DFT results

Crystal & Symmetry & System & Method & Result & experiment \\
\hline
tetragonal La3MgPd2 & #123 & - & r²SCAN & convex hull distance ΔE_hull 90 meV/atom; crystal binding energy relative to isolated atoms 4.15 eV per atom; total density of states (TDOS) at E_F 0.85 per eV per atom; unrenormalised electronic heat capacity coefficient 12.06 mJ/(mol K²); D_calc 6.68 g/cc & - \\
tetragonal Cu2ZnAlSe4 & #121 & - & r²SCAN & convex hull distance ΔE_hull 13 meV/atom; crystal binding energy relative to isolated atoms 3.50 eV per atom; total density of states (TDOS) at E_F 0.66 per eV per atom; unrenormalised electronic heat capacity coefficient 12.56 mJ/(mol K²); D_calc 5.15 g/cc & - \\
CoRh3Pt & Cmcm & - & r²SCAN & convex hull distance ΔE_hull 52 meV/atom; crystal binding energy relative to isolated atoms 5.35 eV per atom; total density of states (TDOS) at E_F 1.28 per eV per atom; unrenormalised electronic heat capacity coefficient 15.05 mJ/(mol K²); D_calc 13.73 g/cc; formation energy per atom including spin-orbit coupling -0.006 eV per atom & - \\
wakefieldite (yttrium orthovanadate) (YVO4) & - & - & GGA-PBEsol & α_V/3 (300 K) 3.816 ×10⁻⁶ K⁻¹; mode-averaged Grüneisen parameter at room temperature 0.664; isobaric heat capacity C_p at room temperature 111.72 J/(mol K); entropy (298.15 K) 115.50 J/(mol K) & linear thermal expansion coefficient 7.3 10⁻⁶/K, heat capacity 115 J/(mol K) (zircon, 298 K) \\
ScVCu4Al2 & P4/mmm & - & r²SCAN & convex hull distance ΔE_hull 70 meV/atom; crystal binding energy relative to isolated atoms 4.20 eV per atom; total density of states (TDOS) at E_F 0.36 per eV per atom; unrenormalised electronic heat capacity coefficient 6.72 mJ/(mol K²); D_calc 6.08 g/cc & - \\
Ir3Sn7 & Im-3m & - & PBEsol+DMFT at 600 K with a fixed double counting & magnetic-ion PDOS normalized to the total DOS at the poorer DMFT gap edge (0 when the gap is absent or determined by a wide band) 0.00 %; electronic heat capacity coefficient by DMFT 4.39 mJ/(mol K²) & - \\
Mg2Sc2Co & I4/mmm & - & PBEsol+DMFT & γ 13.950 mJ/(mol K²) & - \\
tetragonal Fe4Al3Ge & #123 & - & PBEsol+DMFT & γ 37.112 mJ/(mol K²) & - \\
tetragonal InGa2Al2Sb5 & #119 & - & r²SCAN & α_V/3 (300 K) 4.866 ×10⁻⁶ K⁻¹; mode-averaged Grüneisen parameter at room temperature 0.597; isobaric heat capacity C_p at room temperature 234.8 J/(mol K); entropy (298.15 K) 374.8 J/(mol K) & - \\
monoclinic CuSbTe3 & #11 & - & r²SCAN+rVV10 & convex hull distance ΔE_hull 89 meV/atom; crystal binding energy relative to isolated atoms 2.89 eV per atom; total density of states (TDOS) at E_F 0.36 per eV per atom; unrenormalised electronic heat capacity coefficient 4.30 mJ/(mol K²); D_calc 6.62 g/cc; formation energy per atom including spin-orbit coupling -0.001 eV per atom & - \\
tetragonal Ni9Al2Si & #123 & - & r²SCAN & convex hull distance ΔE_hull 2 meV/atom; crystal binding energy relative to isolated atoms 4.90 eV per atom; total density of states (TDOS) at E_F 0.62 per eV per atom; unrenormalised electronic heat capacity coefficient 17.5 mJ/(mol K²); D_calc 7.84 g/cc & - \\
orthorhombic La4NTeSe2 & #63 & - & r²SCAN+rVV10 & convex hull distance ΔE_hull 72 meV/atom; crystal binding energy relative to isolated atoms 5.65 eV per atom; total density of states (TDOS) at E_F 0.68 per eV per atom; unrenormalised electronic heat capacity coefficient 12.80 mJ/(mol K²); D_calc 6.24 g/cc; formation energy per atom including spin-orbit coupling -1.941 eV per atom & - \\
trigonal VTi2Si2C5 & #156 & constrained to the NbTi2Si2C5 lattice & PBEsol+DMFT & γ 18.44 mJ/(mol K²) & - \\
orthorhombic TbMoB4 & #55 & - & r²SCAN & vibrational entropy at 50 K 3.6 J/(mol K); vibrational entropy at 100 K 16.8 J/(mol K); vibrational entropy at 200 K 51.0 J/(mol K); vibrational entropy at 298 K 84.0 J/(mol K); vibrational entropy at 600 K 166.2 J/(mol K); vibrational entropy at 1000 K 237.0 J/(mol K) & - \\
orthorhombic Y4IrSe2 & #63 & - & r²SCAN+rVV10 & convex hull distance ΔE_hull 68 meV/atom; crystal binding energy relative to isolated atoms 5.77 eV per atom; total density of states (TDOS) at E_F 0.54 per eV per atom; unrenormalised electronic heat capacity coefficient 8.89 mJ/(mol K²); D_calc 6.64 g/cc; formation energy per atom including spin-orbit coupling -1.428 eV per atom & - \\
W2RuPt & P4/mmm & - & PBEsol+DMFT & γ 5.400 mJ/(mol K²) & - \\
monoclinic ordered In0.25Al0.75P & #6 & - & PET-OMAD-S (machine-learned potential) & minimum optical phonon frequency ω_min at the Γ point (imaginary modes negative) 60.36 cm-1; α_V/3 (300 K) 3.926 ×10⁻⁶ K⁻¹; mode-averaged Grüneisen parameter at room temperature 0.560; isobaric heat capacity C_p at room temperature 42.58 J/(mol K); entropy (298.15 K) 48.24 J/(mol K) & - \\
DyCoO3 & Pnma & - & r²SCAN+U & C_V at 50 K 12.0 J/(mol K); C_V at 100 K 33.0 J/(mol K); C_V at 200 K 71.0 J/(mol K); C_V at 298 K 93.0 J/(mol K); C_V at 600 K 115.0 J/(mol K); C_V at 1000 K 121.0 J/(mol K) & - \\
orthorhombic Eu2RuRh4B4 & #69 & - & r²SCAN & convex hull distance ΔE_hull 9 meV/atom; crystal binding energy relative to isolated atoms 5.85 eV per atom; total density of states (TDOS) at E_F 0.63 per eV per atom; unrenormalised electronic heat capacity coefficient 16.4 mJ/(mol K²); D_calc 9.33 g/cc & - \\
tetragonal Hf4VN4(110) slab & #87 & 4.9 Å thick film & PBEsol+DMFT & γ 23.508 mJ/(mol K²) & - \\
rhombohedral K2Sn(NH2)6 & #148 & - & r²SCAN & C_V at 50 K 57 J/(mol K); C_V at 100 K 126 J/(mol K); C_V at 200 K 223 J/(mol K); C_V at 298 K 279 J/(mol K); C_V at 600 K 361 J/(mol K); C_V at 1000 K 412 J/(mol K) & - \\
Sr3Al2Si3O12 & Ia-3d & - & r²SCAN, harmonic, at constant volume & harmonic heat capacity C_V at 298 K (r2SCAN) 338 J/(mol K) & - \\
tetragonal FeRhGa2 & #123 & - & r²SCAN & convex hull distance ΔE_hull 116 meV/atom; crystal binding energy relative to isolated atoms 4.29 eV per atom; total density of states (TDOS) at E_F 0.18 per eV per atom; unrenormalised electronic heat capacity coefficient 1.68 mJ/(mol K²); D_calc 9.37 g/cc & - \\
CsPt2Sn & P63/mmc & - & r²SCAN, harmonic & r2SCAN first phonon gap ω_top/ω_bottom (no gap = 1) 1.14; zero-point vibrational energy (ZPVE) from the r2SCAN meta-GGA 16.5 meV/atom; r2SCAN vibrational entropy at 298 K 206.0 J/(mol K) & - \\